Computed values

Compound  Space group  System  Theory  Result
ZrS₂ (0001) [P-3m1]/4H SiC (0001)A stack  -  -  r2SCAN+rVV10  shortest interfacial contact distance 2.30 Å
Y₂MgZn  P4/mmm  -  r2SCAN  interband imaginary permittivity ε″ at 3 eV 10; interband imaginary permittivity ε″ at 5 eV 4.8
Pd₅Sn  C2/m  119Sn Mössbauer spectrum  r2SCAN  Sn isomer shift relative to CaSnO₃ or SnO₂ 1.46 mm/s; QS(Sn) 0.18 mm/s; zz component of the Sn electric-field-gradient tensor in its principal axis system -2.15 ×10²¹ V/m²; η_Q(Sn) 0.15
MgPbSSe  P-6m2  +1.6% biaxial strain in the (0001) plane  HSE06@PBE  computed bandgap energy 1.28 eV